First-principles data

With r²SCAN, we obtain for MgPd2Sn2 in P-3m1, no. 164 a unit-cell volume of 98.45 Å³ and a number of formula units Z of 1.
With MACE-MPA-0 (machine-learned potential), we obtain for Ir2Ni4Al2C in P4/mmm, no. 123 a unit-cell volume (Z = 1) of 106.4 Å³.